crystal & space group & system & theory & result \\
\hline
tetragonal Co₂RuScC & P4/mmm, no. 123 & +2% (001) biaxial strain, out-of-plane dimension fixed & PET-OMat-S (machine-learned potential) & wavenumber of the lowest-lying optical phonon at the Brillouin zone centre (negative if imaginary) 143.6 cm⁻¹ \\
rutile SnO₂ & P4₂/mnm, no. 136 & - & DFT (PBEsol) & wavenumber of the lowest-lying optical phonon at the Brillouin zone centre (negative if imaginary) 103.1 cm⁻¹ \\
cubic AlYF₆ & Fm-3m, no. 225 & -1.5% (001) biaxial strain & BLYP & wavenumber of the lowest-lying optical phonon at the Brillouin zone centre (negative if imaginary) -62.89 cm⁻¹; average ε∞ 1.938; long-wavelength index of refraction (isotropic average) 1.392; birefringence (ne − no) 0.003 \\
Sn3Se4Te2 & P-3m1 & - & rVV10 & wavenumber of the lowest-lying optical phonon at the Brillouin zone centre (negative if imaginary) 19.73 cm⁻¹ \\